Calculated properties

According to HSE, a (010)-oriented surface of BaPtZn<sub>3</sub> (space group Cmc2<sub>1</sub>, orthorhombic) (t<sub>film</sub> = 18.0 Å) (remark: doubtful: the cells may differ in a second way, such as a distortion that only some of them made, so their differences needn't come from the stated change) has a work function of 2.75 eV.
According to r²SCAN, a (100)-oriented surface of Sc<sub>2</sub>ZrAl<sub>5</sub> (space group I4/mmm, tetragonal) (t<sub>film</sub> = 4.1 Å) has a work function of 3.84 eV.
According to r²SCAN, a (0001)-oriented surface of Fe<sub>2</sub>Ga<sub>3</sub> (space group P-3m1, trigonal) has a work function of 4.48 eV.
According to r²SCAN, the (10-11) surface of C14 MoBe2 (space group P63/mmc) (ending in Mo over 2 Be) has a work function of 3.99 eV.
At the r²SCAN+rVV10 level, a (001)-oriented surface of HgGeS (space group Pmmn, orthorhombic) (Hg termination above Hg) shows a work function of 4.18 eV.
At the r²SCAN level, the (001) surface of NiPtSi2 (space group P21/m) (no spin) shows a work function of 4.79 eV.
At the r²SCAN+rVV10 level, a (100)-oriented surface of ordered Ba<sub>0.5</sub>Ca<sub>0.5</sub>Sb<sub>2</sub> (space group Pm, monoclinic) (Ba termination above Sb) shows a work function of 1.90 eV.
At the r²SCAN level, a (110)-oriented surface of HoTi<sub>2</sub>Ga<sub>4</sub> (space group I4/mmm, tetragonal) (Ga termination above 2 Ti) shows a work function of 4.51 eV.
At the r²SCAN level, the (11-1) surface of YCu2O4 (space group C2/c) (ending in O over YO) shows a work function of 4.61 eV.
According to r²SCAN, a (100)-oriented surface of TiTaMoGa (space group P4mm, tetragonal) (MoGa termination above TiTa) has a work function of 3.70 eV.
At the r²SCAN level, a (100)-oriented surface of La<sub>5</sub>NiGa<sub>2</sub> (space group Pbam, orthorhombic) (La termination above La and Ga) shows a work function of 2.51 eV.
At the r²SCAN level, a (001)-oriented surface of double perovskite Sr<sub>2</sub>MgReO<sub>6</sub> (MgReO<sub>4</sub> termination above Sr<sub>2</sub>O<sub>2</sub>) shows a work function of 3.59 eV.
At the r²SCAN level, a (20-1)-oriented surface of Pt<sub>6</sub>Si<sub>5</sub> (space group P2<sub>1</sub>/m, monoclinic) shows a work function of 4.93 eV.
According to r²SCAN, the (010) surface of Mn3Ga2Al (space group Cmmm) has a work function of 4.44 eV.
At the GGA-PBEsol level, a (001)-oriented surface of CaScBi (space group I4/mmm, tetragonal) shows a work function of 2.24 eV.
According to HSE, a neutral Nb vacancy in a sheet of MnNb2S6 (27-atom cell) (remark: not the ground state; doubtful: this k-mesh is coarse for a metal) has a work function of 5.78 eV.
At the r²SCAN level, a (10-17)-oriented surface of Th<sub>4</sub>Ir<sub>7</sub>Cu (space group R-3m, rhombohedral) shows a work function of 3.42 eV.
According to r²SCAN, the NdFe2Si2 (101) surface (space group I4/mmm) (Fe termination above Si) has a work function of 4.44 eV.
At the r²SCAN level, a (100)-oriented surface of MgSc<sub>2</sub>Sn<sub>2</sub> (space group P4/mbm, tetragonal) (t<sub>film</sub> = 3.7 Å) shows a work function of 3.84 eV.
According to r²SCAN, a (10-10)-oriented surface of Ti<sub>6</sub>In<sub>2</sub>N (space group P-3m1, trigonal) (t<sub>film</sub> = 5.1 Å) has a work function of 4.15 eV.
According to r²SCAN, a (211)-oriented surface of PaRu<sub>3</sub>B (space group Pm-3m, cubic) has a work function of 3.99 eV.
At the r²SCAN level, a (10-10)-oriented surface of Ni<sub>6</sub>ZnAl<sub>8</sub> (space group R-3, rhombohedral) (Ni<sub>6</sub>ZnAl<sub>8</sub> termination above Ni<sub>6</sub>ZnAl<sub>8</sub>) shows a work function of 4.76 eV.
At the r²SCAN level, the ErFe4Al8 (110) surface (space group I4/mmm) (2 Fe termination above 2 Al) shows a work function of 4.05 eV.
According to HSE, a (010)-oriented surface of ordered W<sub>0.5</sub>Mo<sub>0.5</sub>Si<sub>0.5</sub>Ge<sub>1.5</sub> (space group Cm, monoclinic) (t<sub>film</sub> = 9.8 Å) has a work function of 4.89 eV.